When Na₈As₂Te in Immm is calculated with r2SCAN, the bulk modulus B_0 is 25 GPa. We ran r2SCAN on alumotantite (AlTaO₄) and found that its bulk modulus B_0 is 262 GPa. We ran r2SCAN on Hf2RuPdSb2 in I-42d and found that its bulk modulus B_0 is 146 GPa. We ran r2SCAN on Ti₃PdPt₂ZnIn₂ in Amm2 and found that its bulk modulus B_0 is 148 GPa. We ran r2SCAN on MgRhPdCu in F-43m and found that its bulk modulus B_0 is 150 GPa. We ran r2SCAN+U on Y2CuMnO5 in Pmn21 and found that its bulk modulus B_0 is 141 GPa. When CoPtGe₂ in P2₁/m is calculated with r2SCAN, the bulk modulus B_0 is 170 GPa. When Nb₄ZnInC₂ in P-6m2 is calculated with r2SCAN, the bulk modulus B_0 is 169 GPa. When C₅H₁₁KO₈S in P2₁ is calculated with r2SCAN+rVV10, the bulk modulus B_0 is 26 GPa. When CaMgF₄ in C2/c is calculated with r2SCAN, the bulk modulus B_0 is 85 GPa. When MnCr₂S₄ in C2/m is calculated with r2SCAN, the bulk modulus B_0 is 71 GPa. We ran r2SCAN on (H₃O)LiSO₄ in Pna2₁ and found that its bulk modulus B_0 is 35 GPa.